DFT results

BiScCa (I4/mmm, no. 139) by r²SCAN, from the optical spectrum → plasma energy of the free electrons 2.25 eV
Mo2W2TlNa2O12 (P4_2/nnm, no. 134) by r²SCAN, from the optical spectrum → plasma energy of the free electrons 4.74 eV
Al6N5 (P3m1, no. 156) by r²SCAN, from the optical spectrum → plasma energy of the free electrons 3.24 eV
PtYGe (Pnma, no. 62) by r²SCAN, from the optical spectrum → plasma energy of the free electrons 4.11 eV
Fe2CaSi2 (I4/mmm, no. 139) by r²SCAN, from the optical spectrum → plasma energy of the free electrons 2.12 eV
MnSr8Ge (R3m, no. 160), wavelength: 555, thickness: 10 by r²SCAN, from the optical spectrum → plasma energy of the free electrons 1.22 eV
ZnPt5Mn2 (P4/mmm, no. 123) by r²SCAN, from the optical spectrum → plasma energy of the free electrons 5.12 eV